Computed values

Crystal	Space group	Theory	Result
ilmenite-type CaSnO$_{3}$	-	rSCAN	unit cell volume (hexagonal axes, 30 atoms) 401.8 Å³
SbSI	Pnma, no. 62	optB86b-vdW	unit cell volume 389.0 Å³; number of formula units Z 4
CrRu$_{3}$	Pm$\bar{3}$m, no. 221	SevenNet-l3i5 (machine-learned potential)	unit cell volume (Z = 1) 54.07 Å³
CuPS$_{3}$	P4$_{2}$/mnm, no. 136	r2SCAN+D4	cell volume V (20 atoms) 408.3 Å³
Gd$_{2}$CuAuGe$_{2}$	Cm, no. 8	DFT (r2SCAN)	unit cell volume (24 atoms) 492.2 Å³
Y$_{3}$NiSn$_{7}$	Amm2, no. 38	DFT (r2SCAN)	unit cell volume (22 atoms) 539.0 Å³; volume per atom 24.50 Å³
CaMg5AlIn	C2/c	PET-MAD-S 1.6 (machine-learned potential)	volume of the unit cell (Z = 4) 761.8 Å³; volume per atom 23.81 Å³
TiRhCu	Cmcm, no. 63	PET-OMat-S (machine-learned potential)	cell volume 172.7 Å³; number of atoms in the cell 12; volume per atom 14.39 Å³
KRhH2F8	P-1	r2SCAN+rVV10	volume of the conventional unit cell (12 atoms) 157.7 Å³; volume per atom 13.14 Å³
NbW	P4/nmm	PET-OMAD-S (machine-learned potential)	conventional cell volume 66.23 Å³; number of formula units Z 2
HgIn$_{2}$PbBr$_{4}$	C2/m, no. 12	HISS+SOC	cell volume V (16 atoms) 539.4 Å³; volume per atom 33.71 Å³
BaSrIr$_{2}$	Pmc2$_{1}$, no. 26	PET-OMat-S (machine-learned potential)	unit cell volume 240.8 Å³; number of formula units Z 2; volume per atom 30.10 Å³